crystal & symmetry & system & theory & remark & result \\
\hline
Ta-Mo compound Ta4Mo & R-3m & - & r²SCAN & - & electronic DOS in a window of about ±0.2 eV centered on the Fermi energy 1.003 states/eV per atom \\
Ti-Mg compound Ti3Mg2 & R-3m & - & r2SCAN-L & - & electronic DOS in a window of about ±0.2 eV centered on the Fermi energy 1.124 states/eV per atom; spin polarization near EF -0.13 %; maximum spin magnetic moment on a single atom 0.811 μ_B \\
Ge5C3 & Cm & +1% biaxial strain in the (001) plane & r2SCAN+SOC & - & electronic DOS in a window of about ±0.2 eV centered on the Fermi energy 0.085 states/eV per atom \\
Mo3W5 & I-4m2 & on the lattice of Nb3W5 & PBEsol & - & electronic DOS in a window of about ±0.2 eV centered on the Fermi energy 0.538 states/eV per atom \\
A15 Ta3Sn & - & - & PBEsol & - & electronic DOS in a window of about ±0.2 eV centered on the Fermi energy 1.157 states/eV per atom \\
lanthanum cobalt nickel arsenide LaCoNiAs2 & I-4m2 & -3% uniaxial deformation along [001], cell otherwise fixed & r²SCAN & doubtful: it relaxed to a cell whose proportions differ from the given one's by over 8% & electronic DOS in a window of about ±0.2 eV centered on the Fermi energy 0.445 states/eV per atom; spin polarization near EF -3.40 %; maximum spin magnetic moment on a single atom 1.399 μ_B; E(ε) − E(0) 5.927 meV atom⁻¹; uniaxial stress σ (positive in tension) -3.693 GPa \\
Y4SbS3 & Cmmm & - & LDA & - & electronic DOS in a window of about ±0.2 eV centered on the Fermi energy 0.371 states/eV per atom \\
ScPd2Ag & P4/mmm & on the lattice of ScPd2Cu & HSE06 & - & electronic DOS in a window of about ±0.2 eV centered on the Fermi energy 0.149 states/eV per atom \\
vanadium sulfide VS2 & P4_2/mnm & - & rSCAN & - & electronic DOS in a window of about ±0.2 eV centered on the Fermi energy 0.830 states/eV per atom \\
TiFeAs & P-62m & - & HSE06 & - & electronic DOS in a window of about ±0.2 eV centered on the Fermi energy 0.359 states/eV per atom \\
palladium copper antimonide Pd5Cu2Sb & I4/mmm & - & r²SCAN & - & electronic DOS in a window of about ±0.2 eV centered on the Fermi energy 0.413 states/eV per atom \\
magnesium lanthanum iridium germanide MgLaIrGe2 & I-4m2 & (100) slab, film 10.4 angstroms in thickness & PBEsol & - & electronic DOS in a window of about ±0.2 eV centered on the Fermi energy 0.580 states/eV per atom \\